Simulation summary

TlVO3 (Pbcm), electrons by HSE06 + SOC → S (300 K, doping 1e+18 cm⁻³) -706 μV K⁻¹, S (300 K, doping 1e+19 cm⁻³) -508 μV K⁻¹, S (300 K, doping 1e+20 cm⁻³) -313 μV K⁻¹, S (300 K, doping 1e+21 cm⁻³) -143 μV K⁻¹
ZnTl2Cs2F6 (C2/m, monoclinic) by r²SCAN → electron effective mass mn* (density of states) 1.4 m0, effective conduction band density of states (300 K) 4.2e+19 per cm³, gap to the next-higher conduction band 0.95 eV, hole effective mass mp* 4.0 m0, mh* (DOS) 5.2 m0, valence band effective density of states Nv at 300 K 3e+20 per cm³
AlAs/InxGa1−xAs (x = 0.125) (substrate: AlAs(001)) by HSE06 + SOC → conduction band offset (In0.125Ga0.875As relative to AlAs) -0.283 eV, valence band offset (AlAs relative to In0.125Ga0.875As) -0.630 eV, computed energy gap of AlAs 1.992 eV, computed energy gap of In0.125Ga0.875As 1.079 eV
SrGeWO6 (P312, trigonal), conduction electrons by r2SCAN + SOC → S (900 K, doping 1e+18 cm⁻³) -660 μV K⁻¹, S (900 K, doping 1e+19 cm⁻³) -462 μV K⁻¹, S (900 K, doping 1e+20 cm⁻³) -268 μV K⁻¹, S (900 K, doping 1e+21 cm⁻³) -94 μV K⁻¹
Ti4CAs2N (P-3m1, trigonal) by PET-OMAD-S (machine-learned potential) (remark: without LO-TO splitting) → highest optical phonon frequency at Γ 600 cm⁻¹
Sn2Co6V5Sc2Sb5 (I-4m2, tetragonal), (001) face by r²SCAN → WF 3.04 eV
InIrTi (C2/m, monoclinic) by r²SCAN → shortest Ti–Ir bond length 2.49 Å, shortest Ir–In bond length 2.76 Å
IrNi2Si (Fmmm, orthorhombic) by r²SCAN → ε″ (interband, 3 eV) 17, ε″ (interband, 5 eV) 7.8
AlTa2HfC2 (P6_3/mmc, hexagonal) by r²SCAN → resistivity × MFP, worst axis 53.4 ×10⁻¹⁶ Ω m²
Pd2Zn (I4/mmm) by linear response in r2SCAN → λep (r2SCAN, with any SOC correction) 0.12
Ir2Ca2Ge2B (C2/m, monoclinic) by r²SCAN → interband ε2 averaged over 800–2500 nm 20
La6GeAs2Se3 (C2/m, monoclinic) by r2SCAN+rVV10 → germanium electric field gradient (Vzz) 0.81 ×10²¹ V/m², electric field gradient asymmetry η at the germanium nucleus 0.71, modulus of the germanium nuclear quadrupole coupling e²Qq/h 3.83 MHz, highest-frequency Ge NQR line 0.612 MHz, arsenic electric field gradient (Vzz) 1.33 ×10²¹ V/m², electric field gradient asymmetry η at the arsenic nucleus 0.34